TlHgIF2 (space group P21/m) was studied in r²SCAN+rVV10, where its theoretical E_gap equals 1.63 eV.

Within r²SCAN+rVV10, a film of ZrW₂(110) on cubic GeTe(110) is found to have a minimum atom–atom distance between film and substrate of 2.43 Å and an interfacial dipole energy of -0.821 eV.

Within DFT-HSE06, MnSn5Se6 (space group C2/m) is found to have a theoretical minimum direct band gap of 0.55 eV.

Within DFT-HSE06, Sr2Mn2AsP2H (space group Cmcm) is found to have a theoretical minimum direct band gap of 2.04 eV.

Within r²SCAN+rVV10, MnW4(NO)(N3)23 (space group P1) is found to have a largest atomic magnetic moment of 3.92 μB, a magnetic polarization J of 0.00 T and an energetic preference for ferromagnetism over the lowest-lying alternative ordering of -4 meV per magnetic atom.

Within r²SCAN+rVV10, a film of Pt(100) on IrSi(011) is found to have a work of separation W_sep of 4.23 J/m², a minimum atom–atom distance between film and substrate of 2.24 Å and a CPD of 0.94 eV.

Within r²SCAN with HSE06 band edges, the V_Zr defect in HZO (space group Cmmm, orthorhombic) (at the chemical potential limit most favorable to the defect) is found to have an E_form at the VBM (q = +1) of 6.90 eV, an E_form at the VBM (q = 0) of 7.78 eV, an E_form at the VBM (q = -1) of 9.00 eV and an E_form at the VBM (q = -4) of 13.07 eV.

Within DFT-r2SCAN, GePtV₆ (space group Pm-3, cubic) is found to have a magnetic moment of 0.00 μB/atom.

Within DFT-r2SCAN, BeGeSr (space group P6₃/mmc, hexagonal) is found to have a ΔE_f of -0.45 eV/atom.

Within DFT-r2SCAN, AsMgP (space group I2₁2₁2₁, orthorhombic) (superlattice, 1/1 stacking) is found to have an incompressibility of 45 GPa.

C2H6F3NOSi (space group P21/c) was studied in r²SCAN+rVV10, where its N 2p PDOS per atom integrated over occupied states equals 3.1, its N 2p-band center vs. VBM (occupied states) equals -4.23 eV, its H 1s PDOS per atom integrated over occupied states equals 0.7, its H 1s-band center vs. VBM (occupied states) equals -4.43 eV, its Si 3p PDOS per atom integrated over occupied states equals 0.8 and its Si 3p-band center vs. VBM (occupied states) equals -5.20 eV.

Within DFT-r2SCAN, As₄Pt₃RhSr₂ (space group P-4m2, tetragonal) is found to have a Fermi-level DOS including spin-orbit effects of 0.55 per eV per atom.

Ruddlesden-Popper Mn₂O₇Sr₃ (at a temperature of 600 K) was studied in r²SCAN+U, where its wavenumber below which vibrational modes carry 50% of the heat current equals 86 cm^-1 and its wavenumber below which vibrational modes carry 90% of the heat current equals 372 cm^-1.

Within r²SCAN+rVV10 shifted to the HSE06 gap, orthorhombic copper germanate is found to have a RI (long-wavelength limit) of 1.89, a high-frequency dielectric constant of 3.57, an optical constant n at 589 nm of 1.94, a birefringence in the long-wavelength limit of 0.156, a birefringence value (Δn) at λ = 589 nm of 0.182 and an Abbe number V_d of 24. Experimentally, it has an electronic permittivity of 3.5 (along x, axis labelled x in source).

Within r²SCAN+rVV10, CaPo₂Sr (space group R-3m, rhombohedral) is found to have a Ca quadrupolar coupling magnitude of 0.130 MHz, a Ca NQR frequency ν_NQR (highest line) of 0.028 MHz, an EFG tensor eigenvalue V_zz for Po of -0.25 ×10²¹ V/m² and a Po-site field-gradient asymmetry parameter of 0.00.

AuCs₉O (space group Cmmm, orthorhombic) (wavelength: 633, thickness: 10) was studied in DFT-r2SCAN, where its minimum principal-axis plasma energy ħω_p,min equals 1.58 eV, its median-to-maximum ratio of the plasma frequencies along the three principal axes equals 0.89, its optical transmission window width above the lowest-energy plasmon equals 0.04 eV, its reflectance R at λ = 633 nm equals 31 %, its quasi-static Q_LSPR (−ε_1/ε_2) at 633 nm equals 0.49 and its CIE L* equals 44.

Within DFT-r2SCAN, CaHf₂N₄Zn (space group Cmcm, orthorhombic) is found to have a modulus of rigidity of 111 GPa, a Young's modulus of 273 GPa, a ν of 0.23, a mass density of 8.61 g/cm3, a bulk modulus of 171 GPa and a universal anisotropy index (5G_V/G_R + K_V/K_R − 6) of 0.29.

BiO₂₄P₆Ta₃ (space group R3, rhombohedral) was studied in DFT-r2SCAN, where its ordinary index of refraction n_o (E ⊥ c) equals 1.785 and its index of refraction for c-polarized light equals 1.757.

the cadmium telluride(001) surface (space group Pnma, orthorhombic) (7.7 Å slab) was studied in DFT-r2SCAN (remark: doubtful: the cells may differ in a second way, such as a distortion that only some of them made, so their differences needn't come from the stated change), where its CBM depth below vacuum equals 3.91 eV. As measured, CdTe (F-43m) has a surface electron affinity of 4.4 eV (approximate value).

glassy Se-Ge-Sb (29 at.% Ge and 20 at.% Sb, balance Se) was studied in r²SCAN with HSE06's shift (remark: a learned potential made the glass), where its index of refraction (n) for 1550 nm light equals 3.569.

Nb₅Pd₂ (space group I4/mmm, tetragonal) was studied in DFT-r2SCAN (remark: metallic, and in good metals electrons carry most of the heat), where its Pugh's ductility index (B/G) equals 4.38, its longitudinal wave velocity equals 5.09 km s⁻¹, its transverse elastic wave velocity v_t equals 2.13 km s⁻¹, its mean acoustic wave velocity equals 2.41 km s⁻¹, its Debye temperature θ_D equals 278 K and its minimal lattice thermal conductivity (k_min) equals 0.78 W/m-K.

Within MACE-MPA-0 (machine-learned potential), Au₂O₈Pb₅ (space group I4/mmm, tetragonal) is found to have a lowest q = 0 optical phonon frequency ν_opt (minus sign if imaginary) of -28.98 cm^-1.

H₆K₄Mg (space group P4/mnc, tetragonal) was studied in DFT-r2SCAN, where its K 3p PDOS per atom integrated over occupied states equals 6.0, its K 3p-band center vs. VBM (occupied states) equals -13.24 eV, its H 1s PDOS per atom integrated over occupied states equals 1.6 and its H 1s-band center vs. VBM (occupied states) equals -0.93 eV.

Within EAM (force field), L12 trinickel aluminide (+1% strain applied along the [001] axis) (remark: without LO-TO splitting) is found to have a highest optical phonon frequency at Γ of 376 cm^-1.

Cr2Rh2N (space group R-3m) was studied in r²SCAN + spin-orbit coupling, where its rhodium orbital moment m_orb for S ∥ a equals 0.012 μB.

Chevrel phase InMo6Se8 (space group R-3) was studied in DFT-r2SCAN, where its ratio of absorption cross-section to particle volume for a small sphere suspended in water at wavelengths of 400 to 700 nm equals 7.2 μm²/μm³ and its ratio of absorption cross-section to particle volume for a small sphere suspended in water at wavelengths of 700 to 1350 nm equals 3.4 μm²/μm³.

Nb on Ti's site next to Y on Ti's site in anatase TiO2 (space group I41/amd) was studied in DFT-HSE06, where its E_b (Fermi energy at mid-gap, isolated defects minus complex) equals 0.09 eV, its E_b (Fermi energy at the conduction band edge, isolated defects minus complex) equals 0.09 eV and its E_b (neutral defects, isolated defects minus complex) equals 2.79 eV.

Fe₂Ni₉Sn (space group P4/mmm, tetragonal) was studied in DFT-r2SCAN, where its resistivity–mean free path product along the worst axis equals 20.1 ×10⁻¹⁶ Ω m² and its spin polarization P of the electric current equals 71 %.

GaGe₂Sc₅ (space group I4/mcm, tetragonal) was studied in DFT-r2SCAN, where its Sc 3d PDOS per atom integrated over occupied states equals 1.8, its mean energy of the filled scandium 3d states measured from the Fermi level equals -1.58 eV, its Ga 4s PDOS per atom integrated over occupied states equals 1.3, its mean energy of the filled gallium 4s states measured from the Fermi level equals -6.33 eV, its Ga 4p PDOS per atom integrated over occupied states equals 3.0 and its mean energy of the filled gallium 4p states measured from the Fermi level equals -1.66 eV.

C₄TaTi₄ (space group I4/m, tetragonal) was studied in the Boltzmann equation for a metal (r²SCAN, scaled by Ziman's formula, with PBEsol's spin-orbit correction), where its phonon-limited resistivity at 77 K from the Ziman formula (r2SCAN, including any spin-orbit correction) equals 2.89 μΩ-cm.

At₃H₂K₃ (space group P-1, triclinic) was studied in r²SCAN+rVV10, where its K 3p PDOS per atom integrated over occupied states equals 6.0, its K 3p-band center vs. VBM (occupied states) equals -12.75 eV, its H 1s PDOS per atom integrated over occupied states equals 1.0, its H 1s-band center vs. VBM (occupied states) equals -5.89 eV, its At 6p PDOS per atom integrated over occupied states equals 5.7 and its At 6p-band center vs. VBM (occupied states) equals -0.58 eV.

Cl₃I₃KTa (space group R3m, rhombohedral) was studied in r²SCAN+rVV10, where its Ta quadrupolar coupling magnitude equals 0.579 MHz, its Ta NQR frequency ν_NQR (highest line) equals 0.124 MHz, its EFG tensor eigenvalue V_zz for I equals 30.2 ×10²¹ V/m², its I-site field-gradient asymmetry parameter equals 0.35, its I quadrupolar coupling magnitude equals 502 MHz and its I NQR frequency ν_NQR (highest line) equals 147 MHz.